Simulation summary

formula	space group	system	method	remark	result
tetragonal SnIn<sub>2</sub>ZnN<sub>4</sub>	I-4, no. 82	-	PBEsol+U	-	computed energy gap 0.00 eV
AlTi4N3	P63/mmc	(10-10) surface, ending in half a plane of Ti4N2 over AlTi2N2	r²SCAN	-	γ<sub>surf</sub> 2.85 J/m^2
cubic copper	Fm-3m, no. 225	substitutional Sn dopant, 1 in 27	HSE	doubtful: it includes the strain energy of another functional's geometry	substitution energy E<sub>sub</sub> 0.15 eV
monoclinic HgCu<sub>2</sub>SiTe<sub>2</sub>S<sub>2</sub>	C2, no. 5	-	HSE06+SOC	-	intrinsic conductivity normalised by the scattering time τ along the axis of highest σ at 600 K 0.00031 ×10¹⁸ per Ω m s; intrinsic conductivity normalised by the scattering time τ along the axis of highest σ at 900 K 0.014 ×10¹⁸ per Ω m s; electrical conductivity divided by relaxation time (undoped, second-best conducting axis, 600 K) 0.00027 ×10¹⁸ per Ω m s; electrical conductivity divided by relaxation time (undoped, second-best conducting axis, 900 K) 0.013 ×10¹⁸ per Ω m s; smallest principal value of intrinsic σ/τ at 600 K 0.00017 ×10¹⁸ per Ω m s; smallest principal value of intrinsic σ/τ at 900 K 0.0079 ×10¹⁸ per Ω m s
tetragonal SnInAgSe<sub>4</sub>	I-4, no. 82	-	r²SCAN	signs depend on the cell's orientation	second-order non-linear optical coefficient d14 65.0 pm/V; second-order non-linear optical coefficient d31 -35.1 pm/V
orthorhombic ruthenium tetraboride	Pmmn, no. 59	-	r²SCAN	-	average Bader volume per Ru atom 13.0 Å³; average Bader volume per B atom 6.8 Å³
amorphous Si4O5N2	-	Sn on Si's site, mean over sites	HSE	this method failed its lab check in oxides; a learned potential made the glass; HSE06 spreads holes too much in silica	(0/-) level relative to the valence band maximum 3.51 eV; (0/-) level's depth below the conduction band minimum 1.95 eV; (-/2-) level relative to the valence band maximum 3.22 eV; (-/2-) level's depth below the conduction band minimum 2.24 eV; (0/2-) level relative to the valence band maximum 3.36 eV; (0/2-) level's depth below the conduction band minimum 2.09 eV
triclinic C<sub>10</sub>H<sub>13</sub>CuN<sub>3</sub>O<sub>7</sub>	P-1, no. 2	-	HSE	-	maximum absolute local magnetic moment on Cu (atomic-sphere integration) 0.75 μB
monoclinic U<sub>3</sub>Rb<sub>4</sub>Si<sub>4</sub>O<sub>17</sub>	C2/m, no. 12	-	r2SCAN+U	-	computed E<sub>g</sub>^dir 1.42 eV; computed energy gap including spin-orbit interaction 1.05 eV
ScRuGa	P-62m	-	r²SCAN	-	absorptive part ε<sub>2</sub> of the interband dielectric function averaged from 800 to 2500 nm 44
trigonal Sb<sub>4</sub>SiTe<sub>7</sub>	P-3m1, no. 164	-	r2SCAN+SOC	The undoped crystal's own electrons and holes change the coefficient by 10 μV/K or more up to 10¹⁸ per cm³ at 300 K, up to 10¹⁹ at 600 K and up to 10²⁰ at 900 K, and the second set's often at heavier doping and lower temperature too. Those values hang on the gap, and on giving electrons and holes the same relaxation time. r2SCAN usually makes a gap too narrow. HSE06 gives these bands a gap of 0.08 eV	undoped electrical conductivity over relaxation time along the a axis at 300 K 0.69 ×10¹⁸ per Ω m s; undoped electrical conductivity over relaxation time along the a axis at 600 K 2.8 ×10¹⁸ per Ω m s
tetragonal Ga<sub>2</sub>MgGeN<sub>4</sub>	I-42m, no. 121	-	r²SCAN	-	net spin moment 0.00 μB per atom
orthorhombic Ir<sub>3</sub>CoLa<sub>2</sub>B<sub>4</sub>C<sub>2</sub>	C222, no. 21	-	GGA-PBEsol	-	volume 12.5 Å^3/atom
cubic Y<sub>2</sub>Ca<sub>6</sub>O	Fm-3m, no. 225	-	GGA-PBEsol	-	volume 31.8 Å^3/atom
Mn4UP2(100) surface	P4_2/mnm	film 10.4 angstroms in thickness	v2-sregTM	doubtful	workfunction 4.65 eV
W2Mo	Cmcm	-	GGA-PBEsol	-	average DOS within approximately ±0.2 eV of the Fermi level 0.506 states/eV per atom